Simulation summary

formula & symmetry & functional & result \\
\hline
distorted infinite-layer FeCaO$_2$ & - & r2SCAN+U shifted to the HSE06 gap & refractive index at long wavelengths 2.08; electronic permittivity 4.34; refractive index at 589 nm 2.18; birefringence at long wavelengths 0.078; birefringence at 589 nm 0.131; Abbe number 14 \\
Ba8Bi4H2O & I4/mmm & r2SCAN+rVV10 shifted to the HSE06 gap & refractive index at long wavelengths 2.99; electronic permittivity 8.92; refractive index at 589 nm 3.76; birefringence at long wavelengths 0.064; birefringence at 589 nm 0.458; onset of direct absorption at 1 per μm 1.08 eV \\
Cs3IrF6 & C2/m & r2SCAN shifted to the HSE06 gap with spin–orbit coupling & refractive index at long wavelengths 1.56; electronic permittivity 2.42; refractive index at 589 nm 1.57; birefringence at long wavelengths 0.003; birefringence at 589 nm 0.004; Abbe number 71 \\
K$_2$TeF$_6$ & P4$_2$/mnm & r2SCAN shifted to the HSE06 gap & refractive index at long wavelengths 1.51; electronic permittivity 2.28; refractive index at 589 nm 1.53; birefringence at long wavelengths 0.014; birefringence at 589 nm 0.012; Abbe number 30 \\
InYI$_4$ & C2/m & r2SCAN+rVV10 shifted to the HSE06 gap & refractive index at long wavelengths 2.23; electronic permittivity 4.98; refractive index at 589 nm 2.41; birefringence at long wavelengths 0.206; birefringence at 589 nm 0.324; onset of direct absorption at 1 per μm 2.68 eV \\
UCrCsS$_4$ & P$\bar{1}$ & r2SCAN+rVV10 shifted to the HSE06 gap & refractive index at long wavelengths 2.63; electronic permittivity 6.92; refractive index at 589 nm 2.78; birefringence at long wavelengths 0.611; birefringence at 589 nm 1.785; onset of direct absorption at 1 per μm 1.76 eV \\
Ca3RhO6 & R-3 & r2SCAN shifted to the HSE06 gap & refractive index at long wavelengths 2.54; electronic permittivity 6.44; refractive index at 589 nm 3.29; birefringence at long wavelengths 0.098; birefringence at 589 nm 0.209; onset of direct absorption at 1 per μm 1.73 eV \\
Bi$_2$Ca$_3$ & R$\bar{3}$c & r2SCAN+rVV10 shifted to the HSE06 gap & refractive index at long wavelengths 2.96; electronic permittivity 8.77; refractive index at 589 nm 4.31; birefringence at long wavelengths 0.071; birefringence at 589 nm 0.503; onset of direct absorption at 1 per μm 1.40 eV \\
Mo$_2$Cr$_2$LaSr$_3$O$_{12}$ & Pm & r2SCAN+U shifted to the HSE06 gap & refractive index at long wavelengths 2.53; electronic permittivity 6.39; refractive index at 589 nm 2.17; birefringence at long wavelengths 0.106; birefringence at 589 nm 0.054; onset of direct absorption at 1 per μm 1.22 eV \\
BaGdZn3GaO7 & P63mc & r2SCAN shifted to the HSE06 gap & refractive index at long wavelengths 1.88; electronic permittivity 3.54; refractive index at 589 nm 1.92; birefringence at long wavelengths 0.007; birefringence at 589 nm 0.006; Abbe number 33 \\
HfCa$_6$S$_8$ & Fm$\bar{3}$m & r2SCAN shifted to the HSE06 gap & refractive index at long wavelengths 2.18; electronic permittivity 4.77; refractive index at 589 nm 2.28; Abbe number 16; onset of direct absorption at 1 per μm 3.54 eV; computed onset above band gap 0.25 eV \\
CrBF$_5$ & C2/c & r2SCAN+U shifted to the HSE06 gap & refractive index at long wavelengths 1.37; electronic permittivity 1.87; refractive index at 589 nm 1.37; birefringence at long wavelengths 0.044; birefringence at 589 nm 0.048; Abbe number 83 \\